Lu4Zr3O12 (lutetium zirconium oxide) (P-1, #2) was studied in HSE06 hybrid DFT, where its calculated energy gap equals 5.84 eV. Within r2SCAN meta-GGA, CuMgP4O12 (C2/c, #15) (at a temperature of 600 K) is found to have a median mean free path of heat-carrying phonons of 6.5 nm, a median velocity of the phonons responsible for heat conduction of 3.1 km/s and a median lifetime of heat-carrying phonons of 2.0 ps. Within r2SCAN meta-GGA, Zr3Ir2PdZn3 (P-62m) is found to have an intraband plasma frequency of 3.92 eV, a root-mean-square Fermi velocity of 3.99 ×10⁵ m/s, a ρ·λ of 13.7 ×10⁻¹⁶ Ω m², an ωp,min of 3.22 eV, a largest principal plasma frequency of 5.04 eV and a ρλ product along the best axis of 8.65 ×10⁻¹⁶ Ω m². Within r2SCAN meta-GGA, intermetallic CaY5Au6 (Cmmm, #65) is found to have a mean Bader atomic volume of calcium of 13.6 Å^3, a mean Bader atomic volume of yttrium of 15.6 Å^3 and a mean Bader atomic volume of gold of 30.9 Å^3. Holes in rubidium germanium chloride (RbGeCl3) (P21/m, #11) was studied in HSE06 with spin–orbit coupling, where its thermopower S with 1e+18 carriers/cm³ at 900 K equals 784 uV/K, its thermopower S with 1e+19 carriers/cm³ at 900 K equals 586 uV/K, its thermopower S with 1e+20 carriers/cm³ at 900 K equals 387 uV/K and its thermopower S with 1e+21 carriers/cm³ at 900 K equals 187 uV/K. Within r2SCAN+rVV10, non-crystalline 88.3ZnO–7.3Ga2O3–4.5In2O3 (mol%) (remark: a learned potential made the glass; this method failed its lab check; its conductivities tend to be low) is found to have an Allen–Feldman (AF) thermal conductivity at T = 300 K of 0.760 W m⁻¹ K⁻¹ and a Dth at 300 K of 0.286 mm²/s. Within r2SCAN+rVV10, PbAuF4 (lead gold fluoride) (P-1, #2) is found to have a nearest-neighbour bond length d(Au–F) of 1.93 Å and a nearest-neighbour bond length d(Pb–F) of 2.34 Å. ferroelectric lithium niobate was studied in r2SCAN, quasi-harmonic to first order, where its r²SCAN orientation-averaged coefficient of linear thermal expansion at 300 K equals 13.0 10⁻⁶/K, its r²SCAN mean coefficient of linear thermal expansion (CLTE) between 300 and 1000 K equals 15.0 10⁻⁶/K, its r2SCAN-calculated mean Grüneisen constant at 300 K equals 1.46, its r2SCAN thermal pressure coefficient at 300 K equals 4.31 MPa/K, its linear thermal expansion coefficient along the a axis at 300 K (r2SCAN) equals 16.5 10⁻⁶/K and its linear thermal expansion coefficient along the b axis at 300 K (r2SCAN) equals 16.5 10⁻⁶/K. As measured, it has a linear thermal expansion coefficient of 10 10⁻⁶/K (273 to 673 K, mean linear coefficient) and a linear thermal expansion coefficient of 15.4 10⁻⁶/K (in the basal plane, crystal y direction, linear term). Within r2SCAN+rVV10, Im-3m Mo(111) on P6/mmm LaCu2(0001) is found to have a work of separation per unit area of 4.32 J m-2, a d_min (film–substrate) of 2.47 Å and an interfacial contact potential of -0.31 eV. Within r2SCAN+U, Li2CoO2 (lithium cobalt oxide) (Ibca, #73) is found to have a shear elastic modulus of 49 GPa and a Young modulus of 124 GPa. Within r2SCAN meta-GGA, Ba2AgGe3 (barium silver germanide) (Fmmm, #69) is found to have a V/N of 28.1 Å³/atom. Hg2AsBr (Pmma, #51) was studied in r2SCAN+rVV10, where its mean Bader atomic volume of mercury equals 28.1 Å^3, its mean Bader atomic volume of arsenic equals 27.0 Å^3 and its mean Bader atomic volume of bromine equals 36.1 Å^3. stillwellite-type strontium borophosphate was studied in r2SCAN meta-GGA (remark: without LO-TO splitting), where its highest Γ-point phonon frequency equals 1211 cm⁻¹. Within r2SCAN+rVV10, Au2CmBr5 (Fddd, #70) is found to have a maximum magnetic moment on an individual atom of 6.74 μ_B, a volume magnetization μ0M of 0.00 T and an energy of the lowest non-ferromagnetic order relative to the ferromagnetic state of -6 meV per magnetic atom. fluorite-type lutetium dihydride (Fm-3m, #225) was studied in r2SCAN meta-GGA, where its average interband contribution to Im(ε) in the 800–2500 nm range equals 0.00. Within HSE06 hybrid DFT, non-crystalline 29.6La2O3–51.9SiO2–18.5Al2O3 (mol%) (remark: a learned potential made the glass) is found to have a calculated gap with tail states of 5.597 eV. C4H8Cl4O2Te (Cmcm) was studied in r2SCAN+rVV10, where its electric field gradient Vzz at C equals 4.38 ×10²¹ V/m², its quadrupole asymmetry parameter for carbon equals 0.24, its electric field gradient Vzz at O equals -17.9 ×10²¹ V/m², its quadrupole asymmetry parameter for oxygen equals 0.76, its absolute value of eQV_zz/h at the oxygen nucleus equals 11.1 MHz and its highest zero-field quadrupole resonance frequency of the O nuclei equals 3.05 MHz. CsRb2PtO4 (cesium rubidium platinum oxide) (Immm, #71) was studied in r2SCAN meta-GGA, where its nearest-neighbour bond length d(Pt–O) equals 1.89 Å, its nearest-neighbour bond length d(Rb–O) equals 2.85 Å and its nearest-neighbour bond length d(Cs–O) equals 3.17 Å. Within r2SCAN meta-GGA, CuTi5S10 (copper titanium sulfide) (P-1, #2) is found to have an elastic constant C44 of 40.5 GPa, an elastic constant C55 of 50.1 GPa, an elastic constant C66 of 29.1 GPa, an elastic constant C14 of 6.9 GPa, an elastic constant C15 of -3.0 GPa and an elastic constant C16 of 4.9 GPa. Within HSE06 hybrid DFT, InAl3O6 (indium aluminum oxide) (C2/m, #12) is found to have a calculated min. direct gap of 5.119 eV. Within HSE06 with spin–orbit coupling, the InxAl1−xAs (x = 0.6875)/InxAl1−xP (x = 0.875) interface, strained to InP (110) is found to have a conduction band offset Ec(second layer) − Ec(first layer) of 0.109 eV, a valence band offset Ev(first layer) − Ev(second layer) of 0.403 eV, a calculated Eg(first layer) of 1.024 eV and a calculated Eg(second layer) of 1.537 eV. Within r2SCAN meta-GGA, intermetallic V6MnAl (Pm-3, #200) is found to have a mean V spin magnetic moment including the spin polarization it induces of 0.42 μ_B and a mean Mn spin magnetic moment including the spin polarization it induces of 2.42 μ_B. Within r2SCAN meta-GGA, Na3AlH6 (Fm-3m) is found to have an electron effective mass for density of states calculations of 0.42 m_0, a conduction band effective density of states Nc at 300 K of 6.7e+18 cm⁻³, a CB1–CB2 separation of 1.40 eV, a hole effective mass of 1.1 m_0, a hole density-of-states effective mass of 2.6 m_0 and a Nv at 300 K of 1e+20 cm⁻³. SrCaZr2O6 (strontium calcium zirconium oxide) (Cmmm, #65) was studied in r2SCAN meta-GGA, where its ΔEf equals -3.54 eV/atom.